Calculated properties

1. zinc-blende GaSb: PBE unit-cell volume 240.0 Å³, number of atoms in the cell 8
2. anti-Ruddlesden–Popper Ba4As2O (I4/mmm, tetragonal): r²SCAN+rVV10 unit-cell volume 454.6 Å³, number of atoms in the cell 14, volume per atom 32.47 Å³